Calculated properties

formula	symmetry	method	result
Na2Ge3P3	C2/m	r²SCAN shifted to the HSE06 gap	calculated blueshift of the absorption onset from the bandgap 0.58 eV; photon energy at which the direct absorption coefficient reaches 10 μm⁻¹ 2.72 eV; direct optical absorption coefficient α at λ = 589 nm 0.27 per μm; ideal solar conversion efficiency of a 0.5 micron thick PV cell without phonon-assisted absorption 13.3 %
PbHg<sub>2</sub>O<sub>4</sub>	C2/m, monoclinic	r²SCAN shifted to the HSE06 gap	calculated blueshift of the absorption onset from the bandgap 0.53 eV; photon energy at which the direct absorption coefficient reaches 10 μm⁻¹ 2.64 eV; direct optical absorption coefficient α at λ = 589 nm 7.5 per μm; ideal solar conversion efficiency of a 0.5 micron thick PV cell without phonon-assisted absorption 17.7 %
Ni<sub>2</sub>ScGeO<sub>6</sub>	P1, triclinic	r²SCAN+U shifted to the HSE06 gap	calculated blueshift of the absorption onset from the bandgap 0.03 eV; photon energy at which the direct absorption coefficient reaches 10 μm⁻¹ 2.24 eV; direct optical absorption coefficient α at λ = 589 nm 0.00 per μm; ideal solar conversion efficiency of a 0.5 micron thick PV cell without phonon-assisted absorption 18.3 %
NaAg<sub>2</sub>HfF<sub>8</sub>	P2/m, monoclinic	r²SCAN+rVV10 shifted to the HSE06 gap	calculated blueshift of the absorption onset from the bandgap 0.01 eV; photon energy at which the direct absorption coefficient reaches 10 μm⁻¹ 1.18 eV